crystal & method & remark & effective gate work function φ$_m$,eff [eV] \\
\hline
Cd$_3$Rh electrode on a-Al$_2$O$_3$ & DFT (r2SCAN) & a learned potential made the glass; this method failed a lab check: effective work function on HfO₂ & 3.808 \\
crystalline Cd$_3$Al electrode on a-Al$_2$O$_3$ & DFT (r2SCAN) & a learned potential made the glass; this method failed its lab check & 3.582 \\
crystalline Re$_3$Zr electrode on a-HfO$_2$ & DFT (r2SCAN) & a learned potential made the glass; this method failed its lab check & 4.025 \\
crystalline V$_3$AlN$_4$ electrode on a-Al$_2$O$_3$ & DFT (r2SCAN) & a learned potential made the glass; this method failed its lab check & 3.485 \\
Cu$_3$Ga electrode on a-HfO$_2$ & DFT (r2SCAN) & a learned potential made the glass; this method failed a lab check: effective work function on HfO₂ & 4.014 \\
crystalline W$_3$MoN$_4$ electrode on a-HfO$_2$, interfacial oxygen 7 nm⁻² & DFT (r2SCAN) & a learned potential made the glass; this method failed its lab check & 5.306 \\
largely disordered AlCa on amorphous ZrO2 with 2 O/nm² between them & DFT (r2SCAN) & a learned potential made the glass; this method failed its lab check & 3.509 \\